Calculated properties

Crystal & Symmetry & Theory & Result \\
\hline
Na₃SbTe₃ & No. 198 & r2SCAN+rVV10 & shear modulus 10 GPa; Young's modulus 25 GPa \\
Ca₅Mg₄Rh₄ & No. 87 & r2SCAN meta-GGA & shear modulus 24.8 GPa; Young's modulus 64.5 GPa; Poisson ratio 0.30; density 4.08 g/cm³; hydrostatic bulk modulus 54.3 GPa; universal anisotropy index 0.43 \\